Simulation summary

* CsC2N2I3 [Pmmn, #59], substitutional O on the N site (O_N), 1/8 substitution: DD-RSH-CAM computed energy gap between occupied and unoccupied states 3.021 eV, total magnetic moment per cell 1 μ_B, maximum atom-resolved spin moment 0.428 μ_B
* MgCd2Se3 [C2/m, #12], substitutional Tl on the Cd site (Tl_Cd) (site 1 of 3), 1/12 substitution: HSE computed energy gap between occupied and unoccupied states 0.000 eV
* Hg3ZnSeTe3 [R3m], Sb substituting for Te (next to 4 Hg), 1 in 12: revPBE0 computed energy gap between occupied and unoccupied states 0.000 eV
* GeBi4Te7 [P-3m1], Mg substituting for Bi (site 1 of 2), 1 in 12: HSE computed energy gap between occupied and unoccupied states 0.000 eV